DFT results

LDA predicts that gamma-MoC has a conventional cell volume of 20.09 Å³, a number of formula units Z of 1 and a volume per atom of 10.05 Å³.
r2SCAN predicts that Fr2Rb4I5Br (C2/m) has a unit cell volume of 1264 Å³ and a number of atoms in the cell of 24.
r2SCAN+rVV10 predicts that triclinic (NH4)4(H6TeO6)2(P4O12)·2H2O (P-1, #2) has a unit cell volume of 639.2 Å³ and a number of atoms in the cell of 68.
PET-OMAD-S (machine-learned potential) predicts that cubic AgY2Cd (Fm-3m, #225) has a unit cell volume of 384.2 Å³ and a number of formula units Z of 4.
r2SCAN predicts that cubic NiZnP (F-43m, #216) has a unit-cell volume of 163.0 Å³ and a number of atoms in the cell of 12.
r2SCAN+rVV10 predicts that monoclinic PaNdSe4 (C2/m, #12) has a unit-cell volume (12 atoms) of 376.7 Å³.
r2SCAN+rVV10 predicts that monoclinic TaSc2MgS6 (Pm, #6) has a volume of the unit cell of 797.6 Å³ and a number of formula units Z of 4.
r2SCAN+rVV10 predicts that Ag2MnSe3S (Pmn21) has a unit cell volume (Z = 10) of 1555 Å³.
r2SCAN+rVV10 gives tetragonal Nb2Rb2O5S (P4mm, #99) a volume of the unit cell of 177.3 Å³ and a number of atoms in the cell of 10.
r2SCAN+rVV10 gives monoclinic Ba2GeSe4 (P2_1/m, #11) a conventional cell volume of 430.9 Å³ and a number of formula units Z of 2.
PBEsol gives cubic ZrCd2SiO6 (Fm-3m, #225) a unit-cell volume (Z = 4) of 442.5 Å³ and a volume per atom of 11.06 Å³.
SCAN gives Ga2AsSb (Pmn21) a cell volume of 204.8 Å³, a number of atoms in the cell of 8 and a volume per atom of 25.60 Å³.
r2SCAN gives LaInTeO6 (P312) a unit-cell volume (Z = 1) of 129.8 Å³ and a volume per atom of 14.42 Å³.
r2SCAN+D3(BJ) predicts that trigonal HfSTe (P3m1, #156) has a volume of the unit cell of 237.5 Å³, a number of atoms in the cell of 9 and a volume per atom of 26.39 Å³.
PBE gives hexagonal TaVC2 (P-6m2, #187) a cell volume V of 48.34 Å³ and a number of atoms in the cell of 4.
r2SCAN predicts that orthorhombic ZnCdCsF6 (Imma, #74) has a cell volume of 609.8 Å³ and a number of formula units Z of 4.